Compound	Space group	Case	Functional	S(298.15 K) [J/(mol K)]	expt.
w-indium(III) nitride (InN)	-	-	PBEsol	45.98	standard entropy 10.4 cal/(mol K) (298.15 K)
ordered Si0.5Ge0.5	P3m1	-	PBEsol	25.73	-
Ti	P6/mmm	at 3 GPa	PBEsol	29.39	Ti (α, P63/mmc) at ambient pressure: standard entropy 30.63 J/(mol K) (298 K)
Al2CaSi2	P-3m1	-	PBEsol	124.15	-
B2AlP2Sb	P3m1	-	PET-OMAD-S (machine-learned potential)	113.76	-
NaTiS2 (sodium titanium disulfide)	R-3m	-	PET-OMAD-S (machine-learned potential)	111.48	-
N2SrZn2	P-3m1	-	PBEsol	124.25	-
ScAuO2	P63/mmc	-	PBEsol	100.40	-
TiNbC2	P4/mmm	-	PBEsol	58.44	-
AuBaSb	P6_3/mmc	-	PBEsol	148.47	-
Ba2NCl	R-3m	-	PBEsol	160.68	-
Al2GaP3	P3m1	-	PBEsol	138.12	-
MgZn2Te3	P3m1	-	PBEsol	243.66	-
O3-sodium cobalt oxide (NaCoO2)	R-3m	-	PBEsol	60.16	-
AlB2-type niobium diboride (NbB2)	P6/mmm	6 GPa	PET-OMAD-S (machine-learned potential)	39.27	NbB2 (P6/mmm) at ambient pressure: standard entropy 39 J/(mol K) (298 K)
ordered Ge0.25Si0.75	P3m1	-	PET-OMAD-S (machine-learned potential)	23.49	-
CuAu-ordered Ga2AsP	P-4m2	-	PBEsol	118.88	-
Ag2Sc	I4/mmm	-	PBEsol	113.64	-
ZrMoC2	P-6m2	-	PET-OMAD-S (machine-learned potential)	65.28	-
AlBP2	P3m1	-	PBEsol	67.68	-
hcp osmium (Os)	-	3 GPa	PET-OMAD-S (machine-learned potential)	30.90	Os (P63/mmc) at ambient pressure: standard entropy 32.6 J/(mol K) (298.15 K)
MoP (molybdenum monophosphide)	P-6m2	4 GPa	PBEsol	39.98	-
anti-CdI2-type ditantalum carbide (Ta2C)	-	-	PBEsol	72.18	standard entropy 83.3 J/(mol K) (298 K)
AlB2-type scandium diboride (ScB2)	-	-	PBEsol	33.36	-
CdPb2S2Se	P-3m1	-	PET-OMAD-S (machine-learned potential)	271.44	-
VAs (vanadium monoarsenide)	P6_3/mmc	-	PET-OMAD-S (machine-learned potential)	52.20	-
O3-NaO2Ti	R-3m	-	PBEsol	79.28	-
NaHF2 (sodium hydrogen fluoride)	R-3m	-	PBEsol	88.36	standard entropy 90.9 J/(mol K) (298 K)
Bi2O2S (bismuth oxysulphide)	P-3m1	-	PBEsol	163.60	-
D022 TiAl3	I4/mmm	-	PBEsol	90.04	standard entropy 94.6 J/(mol K) (γ, 298 K)
α-NaFeO2-type potassium bismuth disulfide (KBiS2)	-	-	PBEsol	152.08	-
hexagonal ReB2	P63/mmc	-	PBEsol	38.85	-